Simulation summary

According to r2SCAN+rVV10, gallium sulfide (GaS2) [No. 2] has a V/N of 22.2 Å^3/atom.